First-principles data

r2SCAN+U run on Cu3SnBr2F6 (C2/m) finished: electrons per atom (filled shells, Cu 3d) = 9.6, band centre from the Fermi level (filled shells, Cu 3d) = -2.64 eV, electrons per atom (filled shells, Sn 5s) = 0.5, band centre from the Fermi level (filled shells, Sn 5s) = -9.24 eV, electrons per atom (filled shells, Sn 5p) = 0.6, band centre from the Fermi level (filled shells, Sn 5p) = -6.65 eV
r2SCAN meta-GGA run on Fe6GaCd (P4/mmm) finished: formation energy = 0.08 eV per atom
r2SCAN+U run on Tl2AgCeCl6 (P21/c) finished: energy above hull = 34 meV/atom, density = 4.86 g/cm³
r2SCAN meta-GGA run on NbPd8 (I4/mmm) finished: phonon energy below which half of the resistivity at 77 K lies = 14 meV
r2SCAN meta-GGA run on Ni2Pt6Zn (P42/mnm) finished: plasma frequency = 4.28 eV, rms Fermi velocity = 3.81 ×10⁵ m/s, resistivity times mean free path = 11.2 ×10⁻¹⁶ Ω m², lowest plasma frequency = 4.17 eV, highest plasma frequency = 4.49 eV, resistivity times mean free path along best axis = 10.0 ×10⁻¹⁶ Ω m²
r2SCAN meta-GGA run on orthorhombic GdAlO3, (001) surface plane finished: surface energy = 1.75 J/m²
r2SCAN meta-GGA run on Ca2In3Ga (P3m1) finished: shear modulus = 35.8 GPa, Young's modulus = 85.6 GPa, Poisson ratio = 0.20, density = 5.35 g/cm³, hydrostatic bulk modulus = 46.0 GPa, universal anisotropy index = 0.24
r2SCAN+rVV10 run on LaSe(100) grown on HgCdTe2(001) [zincblende (100)] (remark: this method failed a lab check: work of separation) finished: work of separation = 1.18 J/m²
Boltzmann equation in r2SCAN run on BeV4Se8 (F-43m), temperature: 300 (remark: without scattering by spins) finished: mean lattice thermal conductivity in r2SCAN at 300 K = 9.9 W/(m K), lattice thermal conductivity in its worst direction at 300 K by the Boltzmann equation in r2SCAN = 9.89 W/(m K), ratio of the best direction's lattice thermal conductivity to the worst's at 300 K by the Boltzmann equation in r2SCAN = 1.00
HSE06 hybrid DFT run on TiGeO4 (I41/amd), on the lattice of ZrGeO4 finished: calculated band gap = 3.88 eV
r2SCAN+U run on Cr3V(PO4)6 (P1) finished: Curie temperature = 119 K, mean field temperature = 179 K, Curie Weiss temperature = 161 K, magnon bandwidth = 115 meV, spin wave stiffness = 218 meV Å², exchange stiffness = 1.0 pJ/m
r2SCAN+rVV10 run on P2Te2S9 (Cc) finished: distance to the next valence band = 0.00 eV
r2SCAN+rVV10 run on BaTa4S8 (P-1) finished: field gradient Vzz (Ba) = -18.5 ×10²¹ V/m², field gradient's asymmetry (Ba) = 0.40, quadrupole coupling size (Ba) = 105 MHz, highest NQR line (Ba) = 54.1 MHz
HSE06 hybrid DFT run on ZrHf2Ru (P4mm) finished: lowest optical phonon at the zone centre (negative if imaginary) = 95.80 cm⁻¹
HSE06 hybrid DFT run on Sr2ScTaO6 (P21/c) finished: calculated band gap = 5.12 eV
r2SCAN meta-GGA run on Sc5C2S3 (R-3m), spin-orbit: if heavy finished: phonon-limited resistivity at 300 K along the best direction in r2SCAN, with any correction for spin-orbit coupling = 23.96 μΩ cm, ratio of the highest to the lowest resistivity by direction in r2SCAN, with any correction for spin-orbit coupling = 1.38, phonon-limited resistivity at 77 K by Ziman's formula in r2SCAN, with any correction for spin-orbit coupling = 2.24 μΩ cm, rise of the phonon-limited resistivity with temperature at 300 K = 0.420 % per K, Drude lifetime of the electrons at 300 K in r2SCAN, with any correction for spin-orbit coupling = 17.2 fs, plasma energy in r2SCAN, with any correction for spin-orbit coupling = 3.28 eV
r2SCAN+SOC run on HfPt9Sn2 (P4/mmm), Cu atom occupying a Pt lattice site (site 3 of 4), 1 out of 36 (remark: doubtful: it includes the strain energy of another functional's geometry) finished: substitution energy = 0.26 eV
r2SCAN meta-GGA run on ScNi2Si3 (I4/mmm) finished: rms displacement along one axis at 298 K (Sc) = 0.075 Å, rms displacement along one axis at 298 K (Ni) = 0.066 Å, rms displacement along one axis at 298 K (Si) = 0.073 Å
r2SCAN+rVV10 run on Hg2PdSb2F18 (P-3), (0001) surface finished: surface semilocal ionisation energy = 10.56 eV, surface semilocal electron affinity = 8.11 eV
r2SCAN meta-GGA run on double perovskite LiLa2NbO6 finished: volume = 12.9 Å³ per atom
r2SCAN meta-GGA run on LaGe5 (Immm) finished: mean phonon frequency (La) = 98 cm-1, mean phonon frequency (Ge) = 125 cm-1
HSE06 hybrid DFT run on Ta2Co3NiSi4 (C222), lattice parameters set to Hf2Co3NiSi4 values finished: density of states within about 0.2 eV of the Fermi level = 0.377 states/eV per atom
r2SCAN meta-GGA run on ScGaAl2N4 (P3m1), at 3 gigapascals finished: lowest optical phonon at the zone centre (negative if imaginary) = 112.6 cm⁻¹, mean lattice thermal conductivity at 300 K = 76.50 W/(m K), lattice thermal conductivity across the c axis at 300 K = 97.75 W/(m K), lattice thermal conductivity along the c axis at 300 K = 34.00 W/(m K), mean lattice thermal conductivity at 300 K with a single isotope of each element = 78.37 W/(m K)
r2SCAN meta-GGA run on Ag2AuF8 (C2/m) finished: states at the Fermi level per eV per atom of its element (Ag 4d) = 0.59, states at the Fermi level per eV per atom of its element (Au 5d) = 0.088, states at the Fermi level per eV per atom of its element (F 2p) = 0.099